With DFT-r2SCAN, we obtain for TaVMoRu [#99] an EFG V_zz (Ru) of -5.00 ×10²¹ V/m², a ruthenium electric field gradient (EFG) asymmetry parameter of 0.00, a magnitude of the Ru quadrupole coupling constant of 55.6 MHz and a Ru NQR frequency ν_NQR (highest line) of 16.7 MHz. Calculations on KRuRhAs2 [#119] with DFT-r2SCAN yield an EFG V_zz (K) of -1.53 ×10²¹ V/m², a potassium electric field gradient (EFG) asymmetry parameter of 0.00, a magnitude of the K quadrupole coupling constant of 2.23 MHz, a K NQR frequency ν_NQR (highest line) of 1.12 MHz, an EFG V_zz (Ru) of 2.20 ×10²¹ V/m² and a ruthenium electric field gradient (EFG) asymmetry parameter of 0.00. With r²SCAN+rVV10, we obtain for C10H5F5Fe [P21/m] an EFG V_zz (Fe) of 15.9 ×10²¹ V/m² and an iron electric field gradient (EFG) asymmetry parameter of 0.01. With r²SCAN+rVV10, we obtain for CuIBr5 [#2] an EFG V_zz (I) of -151 ×10²¹ V/m², an iodine electric field gradient (EFG) asymmetry parameter of 0.02, a magnitude of the I quadrupole coupling constant of 2519 MHz and an I NQR frequency ν_NQR (highest line) of 756 MHz. With DFT-r2SCAN, we obtain for ordered Hf0.5Zr0.5Zn [#123] an EFG V_zz (Hf) of 1.78 ×10²¹ V/m², a hafnium electric field gradient (EFG) asymmetry parameter of 0.00, a magnitude of the Hf quadrupole coupling constant of 145 MHz, a Hf NQR frequency ν_NQR (highest line) of 31.0 MHz, an EFG V_zz (Zr) of -0.78 ×10²¹ V/m² and a zirconium electric field gradient (EFG) asymmetry parameter of 0.00. Calculations on Cs2LaCeSe4 [P-3m1] with r²SCAN+rVV10 yield an EFG V_zz (Cs) of -12.4 ×10²¹ V/m², a cesium electric field gradient (EFG) asymmetry parameter of 0.00, a magnitude of the Cs quadrupole coupling constant of 1.02 MHz, a Cs NQR frequency ν_NQR (highest line) of 0.220 MHz, an EFG V_zz (La) of 4.10 ×10²¹ V/m² and a lanthanum electric field gradient (EFG) asymmetry parameter of 0.00. Calculations on RbNa3Ag2Bi2 [#6] with r²SCAN+rVV10 yield an EFG V_zz (Rb) of -3.35 ×10²¹ V/m², a rubidium electric field gradient (EFG) asymmetry parameter of 0.26, a magnitude of the Rb quadrupole coupling constant of 10.8 MHz, a Rb NQR frequency ν_NQR (highest line) of 5.47 MHz, an EFG V_zz (Ag) of -16.8 ×10²¹ V/m² and a silver electric field gradient (EFG) asymmetry parameter of 0.40. Calculations on Ti3AlB4 [Pmmm] with DFT-r2SCAN yield an EFG V_zz (Al) of -0.48 ×10²¹ V/m², an aluminum electric field gradient (EFG) asymmetry parameter of 0.10, a magnitude of the Al quadrupole coupling constant of 1.69 MHz and an Al NQR frequency ν_NQR (highest line) of 0.506 MHz. With r²SCAN+U, we obtain for Sr2Cr2O5N [#123] an EFG V_zz (Cr) of -5.10 ×10²¹ V/m², a chromium electric field gradient (EFG) asymmetry parameter of 0.27, a magnitude of the Cr quadrupole coupling constant of 18.5 MHz, a Cr NQR frequency ν_NQR (highest line) of 9.36 MHz, an EFG V_zz (N) of -4.52 ×10²¹ V/m² and a nitrogen electric field gradient (EFG) asymmetry parameter of 0.30. With DFT-r2SCAN, we obtain for Ca2Zn4In3Al [#115] an EFG V_zz (Ca) of 1.14 ×10²¹ V/m², a calcium electric field gradient (EFG) asymmetry parameter of 0.15, a magnitude of the Ca quadrupole coupling constant of 1.13 MHz, a Ca NQR frequency ν_NQR (highest line) of 0.241 MHz, an EFG V_zz (Al) of -1.45 ×10²¹ V/m² and an aluminum electric field gradient (EFG) asymmetry parameter of 0.00. With DFT-r2SCAN, we obtain for La2Mn2Si2C [#12] an EFG V_zz (La) of -3.78 ×10²¹ V/m², a lanthanum electric field gradient (EFG) asymmetry parameter of 0.41, a magnitude of the La quadrupole coupling constant of 18.8 MHz, a La NQR frequency ν_NQR (highest line) of 3.97 MHz, an EFG V_zz (Mn) of -2.39 ×10²¹ V/m² and a manganese electric field gradient (EFG) asymmetry parameter of 0.90. Calculations on ScPd5Au2 [#55] with DFT-r2SCAN yield an EFG V_zz (Sc) of 1.05 ×10²¹ V/m², a scandium electric field gradient (EFG) asymmetry parameter of 0.35, a magnitude of the Sc quadrupole coupling constant of 5.57 MHz and a Sc NQR frequency ν_NQR (highest line) of 1.18 MHz. With DFT-r2SCAN, we obtain for Ba4Zn3Si [#25] an EFG V_zz (Si) of -1.96 ×10²¹ V/m² and a silicon electric field gradient (EFG) asymmetry parameter of 0.72. With DFT-r2SCAN, we obtain for La2Sc3Si4 [#62] an EFG V_zz (La) of 10.5 ×10²¹ V/m², a lanthanum electric field gradient (EFG) asymmetry parameter of 0.49, a magnitude of the La quadrupole coupling constant of 52.5 MHz and a La NQR frequency ν_NQR (highest line) of 11.0 MHz. With DFT-r2SCAN, we obtain for K2Nb3O5Cl7 [#15] an EFG V_zz (K) of 0.85 ×10²¹ V/m², a potassium electric field gradient (EFG) asymmetry parameter of 0.95, a magnitude of the K quadrupole coupling constant of 1.24 MHz and a K NQR frequency ν_NQR (highest line) of 0.707 MHz. Calculations on Ag2Ga2Sn [#12] with DFT-r2SCAN yield an EFG V_zz (Ag) of -4.64 ×10²¹ V/m², a silver electric field gradient (EFG) asymmetry parameter of 0.32, an EFG V_zz (Ga) of -5.78 ×10²¹ V/m², a gallium electric field gradient (EFG) asymmetry parameter of 0.70, a magnitude of the Ga quadrupole coupling constant of 23.9 MHz and a Ga NQR frequency ν_NQR (highest line) of 12.9 MHz. With DFT-r2SCAN, we obtain for MnRhGa2 [#123] an EFG V_zz (Mn) of 3.74 ×10²¹ V/m², a manganese electric field gradient (EFG) asymmetry parameter of 0.00, a magnitude of the Mn quadrupole coupling constant of 29.8 MHz, a Mn NQR frequency ν_NQR (highest line) of 8.94 MHz, an EFG V_zz (Rh) of 4.98 ×10²¹ V/m² and a rhodium electric field gradient (EFG) asymmetry parameter of 0.00. Calculations on Ni2PtGe [#63] with DFT-r2SCAN yield an EFG V_zz (Ni) of -1.74 ×10²¹ V/m², a nickel electric field gradient (EFG) asymmetry parameter of 0.34, a magnitude of the Ni quadrupole coupling constant of 6.82 MHz, a Ni NQR frequency ν_NQR (highest line) of 3.48 MHz and an EFG V_zz (Ge) of 1.83 ×10²¹ V/m². With r²SCAN+rVV10, we obtain for YAgTeS [#4] an EFG V_zz (S) of 4.95 ×10²¹ V/m², a sulfur electric field gradient (EFG) asymmetry parameter of 0.36, a magnitude of the S quadrupole coupling constant of 8.31 MHz and a S NQR frequency ν_NQR (highest line) of 4.24 MHz. With DFT-r2SCAN, we obtain for La2NiPd4Sb3 [#115] an EFG V_zz (La) of -0.19 ×10²¹ V/m², a lanthanum electric field gradient (EFG) asymmetry parameter of 0.16, a magnitude of the La quadrupole coupling constant of 0.927 MHz, a La NQR frequency ν_NQR (highest line) of 0.198 MHz, an EFG V_zz (Ni) of -2.53 ×10²¹ V/m² and a nickel electric field gradient (EFG) asymmetry parameter of 0.00. With r²SCAN+rVV10, we obtain for Y4Sb3Te [#47] an EFG V_zz (Te) of -2.52 ×10²¹ V/m² and a tellurium electric field gradient (EFG) asymmetry parameter of 0.55. With r²SCAN+U, we obtain for LiCuNpO4 [#74] an EFG V_zz (Li) of 0.09 ×10²¹ V/m², a lithium electric field gradient (EFG) asymmetry parameter of 0.84, a magnitude of the Li quadrupole coupling constant of 0.087 MHz, a Li NQR frequency ν_NQR (highest line) of 0.049 MHz, an EFG V_zz (Cu) of -8.41 ×10²¹ V/m² and a copper electric field gradient (EFG) asymmetry parameter of 0.06. Calculations on Sr2Zn3AlSn4 [#115] with DFT-r2SCAN yield an EFG V_zz (Sr) of 1.29 ×10²¹ V/m², a strontium electric field gradient (EFG) asymmetry parameter of 0.17, a magnitude of the Sr quadrupole coupling constant of 9.53 MHz, a Sr NQR frequency ν_NQR (highest line) of 1.59 MHz, an EFG V_zz (Al) of -1.42 ×10²¹ V/m² and an aluminum electric field gradient (EFG) asymmetry parameter of 0.00. With DFT-r2SCAN, we obtain for Mg3In4Ga2 [#15] an EFG V_zz (Ga) of -6.20 ×10²¹ V/m², a gallium electric field gradient (EFG) asymmetry parameter of 0.65, a magnitude of the Ga quadrupole coupling constant of 25.6 MHz and a Ga NQR frequency ν_NQR (highest line) of 13.7 MHz. Calculations on Y2Co2Ga [#65] with DFT-r2SCAN yield an EFG V_zz (Ga) of -5.86 ×10²¹ V/m², a gallium electric field gradient (EFG) asymmetry parameter of 0.41, a magnitude of the Ga quadrupole coupling constant of 24.2 MHz and a Ga NQR frequency ν_NQR (highest line) of 12.4 MHz. With DFT-r2SCAN, we obtain for YSc2AlN [#123] an EFG V_zz (Y) of -12.9 ×10²¹ V/m², an yttrium electric field gradient (EFG) asymmetry parameter of 0.00, an EFG V_zz (Sc) of -8.01 ×10²¹ V/m², a scandium electric field gradient (EFG) asymmetry parameter of 0.01, a magnitude of the Sc quadrupole coupling constant of 42.6 MHz and a Sc NQR frequency ν_NQR (highest line) of 9.13 MHz. With DFT-r2SCAN, we obtain for CaPd4Pt2 [#139] an EFG V_zz (Ca) of 1.49 ×10²¹ V/m², a calcium electric field gradient (EFG) asymmetry parameter of 0.00, a magnitude of the Ca quadrupole coupling constant of 1.47 MHz, a Ca NQR frequency ν_NQR (highest line) of 0.315 MHz, an EFG V_zz (Pd) of 4.13 ×10²¹ V/m² and a palladium electric field gradient (EFG) asymmetry parameter of 0.72. Calculations on CaAcPuO6 [#163] with r²SCAN+U yield an EFG V_zz (O) of 5.08 ×10²¹ V/m², an oxygen electric field gradient (EFG) asymmetry parameter of 0.05, a magnitude of the O quadrupole coupling constant of 3.15 MHz and an O NQR frequency ν_NQR (highest line) of 0.943 MHz. With DFT-r2SCAN, we obtain for Ta3Nb4Sn [#123] an EFG V_zz (Nb) of 3.85 ×10²¹ V/m², a niobium electric field gradient (EFG) asymmetry parameter of 0.27, a magnitude of the Nb quadrupole coupling constant of 29.8 MHz, a Nb NQR frequency ν_NQR (highest line) of 4.94 MHz, an EFG V_zz (Sn) of 1.98 ×10²¹ V/m² and a tin electric field gradient (EFG) asymmetry parameter of 0.00. With DFT-r2SCAN, we obtain for Ag2Mo2O7 [#12] an EFG V_zz (Ag) of -4.14 ×10²¹ V/m², a silver electric field gradient (EFG) asymmetry parameter of 0.24, an EFG V_zz (Mo) of 6.57 ×10²¹ V/m², a molybdenum electric field gradient (EFG) asymmetry parameter of 0.38, a magnitude of the Mo quadrupole coupling constant of 3.49 MHz and a Mo NQR frequency ν_NQR (highest line) of 1.02 MHz. With r²SCAN+U+rVV10, we obtain for RaMnI4 [I41/amd] an EFG V_zz (I) of 22.4 ×10²¹ V/m², an iodine electric field gradient (EFG) asymmetry parameter of 0.57, a magnitude of the I quadrupole coupling constant of 373 MHz and an I NQR frequency ν_NQR (highest line) of 106 MHz. Calculations on C12H9Cl4NO2 [#2] with r²SCAN+rVV10 yield an EFG V_zz (N) of -6.69 ×10²¹ V/m², a nitrogen electric field gradient (EFG) asymmetry parameter of 0.10, a magnitude of the N quadrupole coupling constant of 3.31 MHz and a N NQR frequency ν_NQR (highest line) of 2.56 MHz.